Simulation summary

Calculations on TlSrMnI5 (C2/c) with r2SCAN+U+rVV10 yield an average QTAIM charge of Tl of 0.67 e, an average QTAIM charge of Sr of 1.54 e, an average QTAIM charge of Mn of 1.18 e and an average QTAIM charge of I of -0.68 e.

With r²SCAN, we obtain for Sc6RhIn5 (Cmmm) an average QTAIM charge of Sc of 1.40 e, an average QTAIM charge of Rh of -2.09 e and an average QTAIM charge of In of -1.27 e.

Calculations on La2Rh5GaB2 (P4/mbm) with r²SCAN yield an average QTAIM charge of La of 1.42 e, an average QTAIM charge of Rh of -0.52 e, an average QTAIM charge of Ga of 0.18 e and an average QTAIM charge of B of -0.20 e.

With r²SCAN, we obtain for monoclinic Cl2EuN2Sr3 (Cm) an average QTAIM charge of Sr of 1.44 e, an average QTAIM charge of Eu of 1.39 e, an average QTAIM charge of N of -1.98 e and an average QTAIM charge of Cl of -0.87 e.

With r²SCAN, we obtain for orthorhombic Ga3Pd5Y2 (Cmc2_1) an average QTAIM charge of Y of 1.74 e, an average QTAIM charge of Pd of -0.80 e and an average QTAIM charge of Ga of 0.18 e.

With r²SCAN, we obtain for CsCrO3F (Cc) an average QTAIM charge of Cs of 0.94 e, an average QTAIM charge of Cr of 2.20 e, an average QTAIM charge of O of -0.83 e and an average QTAIM charge of F of -0.65 e.

With r2SCAN+U, we obtain for AcCoAsO6 (C2) an average QTAIM charge of Co of 1.69 e, an average QTAIM charge of Ac of 2.43 e, an average QTAIM charge of As of 2.87 e and an average QTAIM charge of O of -1.17 e.

With r²SCAN, we obtain for orthorhombic BaS3Ti (Pnma) an average QTAIM charge of Ba of 1.53 e, an average QTAIM charge of Ti of 1.88 e and an average QTAIM charge of S of -1.14 e.